First-principles data

PET-MAD-S 1.6 (machine-learned potential) run on Al4AsBi3 in P-4m2, #115 finished: bulk modulus = 49 GPa
PET-OMAD-S (machine-learned potential) run on Heusler HfPd2Al in Fm-3m, at 4 GPa finished: bulk modulus = 176 GPa
GGA-PBE run on RhPt4Ga3 in Pbam finished: bulk modulus = 189 GPa
r²SCAN run on GdHfN2 in R-3m finished: bulk modulus = 218 GPa
PET-MAD-S 1.6 (machine-learned potential) run on TaNbP4 in Cm, #8 finished: bulk modulus = 139 GPa
MACE-MPA-0 (machine-learned potential) run on ZnCSe3 in R-3c, #167 finished: bulk modulus = 39 GPa
GGA-PBEsol run on HfZr2NbN4 in I-4m2 finished: bulk modulus = 288 GPa
PET-OMat-S (machine-learned potential) run on In2SbAs in P-4m2, #115 finished: bulk modulus = 44 GPa
GGA-PBEsol run on NbCo2Al in P4/mmm finished: bulk modulus = 211 GPa
GGA-PBEsol run on B1 cadmium telluride finished: bulk modulus = 57 GPa; vs measured: bulk modulus = 68.7 GPa (6-coordinate, high-pressure phase)
r²SCAN run on RhPd2Be2 in I4/mmm finished: bulk modulus = 194 GPa
GGA-PBE run on B2 CaTl finished: bulk modulus = 31 GPa
r²SCAN run on NiBeAl in Pnma, #62 finished: bulk modulus = 155 GPa
MACE-MPA-0 (machine-learned potential) run on NbSiC2 in P-4m2 finished: bulk modulus = 144 GPa
GGA-PBEsol run on ScInN2 in P3m1, #156 finished: bulk modulus = 139 GPa
PET-OMat-S (machine-learned potential) run on NbHfCN in P4/mmm, #123 finished: bulk modulus = 264 GPa